| Formula | Symmetry | Functional | Unit cell volume (hexagonal axes) [Å³] | Number of atoms in the cell |
|---|---|---|---|---|
| U3WO9(OH)3 | #146 | r2SCAN+U | 754.7 | 57 |